Calculated properties

HSEsol predicts that orthorhombic YZn<sub>2</sub>AlSi (space group Imm2) has a frequency of the lowest Γ-point optical mode (negative values denote imaginary frequencies) of 91.25 1/cm. DFT-r2SCAN gives orthorhombic Y<sub>3</sub>InS<sub>6</sub> (space group Pnnm) a d<sub>NN</sub>(In–S) of 2.45 Å and a d<sub>NN</sub>(Y–S) of 2.73 Å.